Simulation summary

Formula; Symmetry; Case; Functional; Remark; Result
HfTaGe; P4/nmm; -; rSCAN; doubtful: it includes the strain energy of another functional's geometry; energy of formation -0.63 eV/atom
Zr4Os2C; Fd-3m, #227; -; DFT-r2SCAN; -; "electrons per atom (filled shells, Zr 4d) 2.9; band centre from the Fermi level (filled shells, Zr 4d) -2.37 eV; electrons per atom (filled shells, Os 5d) 7.0; band centre from the Fermi level (filled shells, Os 5d) -2.45 eV; electrons per atom (filled shells, C 2p) 3.3; band centre from the Fermi level (filled shells, C 2p) -2.75 eV"
Ti2Ni3Si; P63/mmc; -; DFT-r2SCAN; -; energy of formation -0.64 eV/atom
Pt2In; P6_3/mmc, #194; lattice fixed to that of Ni2In; DFT-HSE06; -; density of states within about 0.2 eV of the Fermi level 0.186 states/eV per atom
K2HgCl4·H2O; Pbam, #55; (001)-oriented surface, HgO termination above 2 Cl, from the bulk band edges; DFT-r2SCAN; -; surface electron affinity 4.47 eV
La-ended La2SiO5(010) (X1 oxyorthosilicate structure) covered by Rh(001); -; -; r2SCAN+rVV10; -; spacing 1.99 Å
La4MgFe; Immm; -; DFT-r2SCAN; -; "plasma frequency 2.04 eV; rms Fermi velocity 2.22 ×10⁵ m/s; resistivity times mean free path 28.6 ×10⁻¹⁶ Ω m²; lowest plasma frequency 1.75 eV; highest plasma frequency 2.24 eV; resistivity times mean free path along best axis 24.9 ×10⁻¹⁶ Ω m²"
potassium tellurate(IV); P-3, #147; vacancy on the oxygen sublattice (VO); r2SCAN with HSE06 band edges; -; "unpaired electrons (charge +2) 0.00; unpaired electrons (charge +1) 1; unpaired electrons (charge 0) 0.00; unpaired electrons (charge -1) 1"
glassy Co0.45Fe0.35Al0.1B0.1; -; -; DFT-r2SCAN; "a learned potential made the glass; this method failed its lab check"; vibrational thermal conductivity at 300 K 0.90 W/(m K)
CsMg3CdBi3; Pmm2, #25; -; DFT-PBEsol; -; mean electron mass 0.06 m_e
YCuIn4; Cmcm, #63; -; DFT-r2SCAN; -; "interband ε2 (3 eV) 16; interband ε2 (5 eV) 5.0"
CaY2Se3; P-3m1, #164; -; DFT-r2SCAN; -; states at the Fermi level 0.32 per eV per atom
Fe4OF7; Cc, #9; -; r2SCAN+U; -; net moment 0.00 μB/atom
Tb6FeSb2; P-62m; -; r2SCAN+rVV10; -; "sizes of spin moments without 4f moments (with spin-orbit coupling, Tb) 0.20 μB; sizes of spin moments without 4f moments (with spin-orbit coupling, Fe) 2.66 μB; net spin moment without 4f moments (with spin-orbit coupling) 0.56 μB per formula unit"
Ca3InP3; Pnma, #62; -; DFT-r2SCAN; -; mean longitudinal polar phonon 34 meV
NaAgMoCl6; P-31c, #163; -; r2SCAN+U; -; magnetisation 0.11 T